| Compound | Space group | Case | Method | Remark | Result |
|---|---|---|---|---|---|
| ZnMg2TeO6 | R3 | - | r²SCAN | - | occupation n_2p per O atom 5.2; VBM-referenced center of mass of the occupied O 2p partial DOS -2.25 eV |
| C7H12ClO6P | P-1 | - | r2SCAN+rVV10 | - | occupation n_2p per C atom 2.7; VBM-referenced center of mass of the occupied C 2p partial DOS -5.12 eV; occupation n_1s per H atom 0.6; VBM-referenced center of mass of the occupied H 1s partial DOS -5.28 eV; occupation n_3p per P atom 1.9; VBM-referenced center of mass of the occupied P 3p partial DOS -5.21 eV |
| wurtzite gallium mononitride | - | Be_i-Li_Ga complex | r²SCAN | Li_Ga–Be_i can rearrange into a lower defect | complex binding energy for (Li_Ga–Be_i)^{•} formed from Li_Ga′ + Be_i^{••} (isolated defects minus complex) 3.06 eV |
| Fe3MnSi8 | P4/mmm | (100)-oriented surface, MnFe3 termination above 8 Si and, on the other side, 8 Si termination above MnFe3 | r²SCAN | - | average surface energy of the two slab faces 2.24 J/m^2; half the trace of the mean surface stress tensor (tensile positive) 1.0 N/m |